At the HSE level, ordered Hg₀.₅Zn₀.₅S [Pna2₁] (+1% isotropic strain within the (001) plane) shows a maximum first-shell bond length around zinc of 2.373 Å and an out-of-plane strain normal to (001) of -0.706 %.